Computed values

formula & symmetry & method & remark & bulk modulus [GPa] \\
\hline
AlZr$_6$N$_4$ & Cmcm, no. 63 & r2SCAN+rVV10 & - & 193 \\
BaSr$_5$O$_6$ & P$\bar{6}$2m, no. 189 & rigid-ion Morse (force field) & - & 69 \\
ThNbN$_3$ & Cmcm, no. 63 & r²SCAN & - & 175 \\
YMnCo$_3$B & P6/mmm, no. 191 & r²SCAN & - & 133 \\
NaAlGeO$_4$ & I$\bar{4}$, no. 82 & SevenNet-l3i5 (machine-learned potential) & - & 50 \\
PbZn$_{31}$S$_{32}$ & P$\bar{4}$3m, no. 215 & r²SCAN & - & 76 \\
GaAl$_2$Bi$_3$ & Pmn2$_1$, no. 31 & PET-OMat-S (machine-learned potential) & - & 37 \\
KCuHfSe$_3$ & Cmcm, no. 63 & r²SCAN & - & 38 \\
TlH$_2$PO$_4$ & P2$_1$/c, no. 14 & r²SCAN & - & 28 \\
LiCu$_2$Bi$_8$Sb & P3m1, no. 156 & r2SCAN+rVV10 & - & 35 \\
HfZr$_2$Zn$_6$ & P6/mmm, no. 191 & r²SCAN & - & 117 \\
ZrZnGa$_2$ & P4/mmm, no. 123 & r²SCAN & - & 112 \\
TlSrPS$_4$ & Pnma, no. 62 & r2SCAN+rVV10 & - & 28 \\
Ba2PdCu & R3m & r²SCAN & - & 18 \\
La9ScMg2 & P4/mmm & r²SCAN & - & 28 \\
Ni$_9$Al$_2$Si & P4/mmm, no. 123 & r²SCAN & - & 213 \\
SrPtZn & P6$_3$/mmc, no. 194 & r²SCAN & - & 65 \\
Sr$_2$TaVO$_6$ & I4/m, no. 87 & r2SCAN+U & - & 173 \\
HfZr$_5$Ga$_3$N$_3$ & Cm, no. 8 & PET-OMAD-S (machine-learned potential) & - & 140 \\
MgWPt$_6$ & P4/mmm, no. 123 & r²SCAN & - & 241 \\
In$_2$Ga$_5$As$_5$Sb$_2$ & R3m, no. 160 & SevenNet-0 (machine-learned potential) & - & 47 \\
Ti$_{19}$O$_{30}$ & P1, no. 1 & r2SCAN+U & - & 179 \\
Pd$_4$CuSn & C2/m, no. 12 & r²SCAN & - & 164 \\
ErLi$_2$Au$_3$ & P4/mmm, no. 123 & SevenNet-l3i5 (machine-learned potential) & not the ground state & 65 \\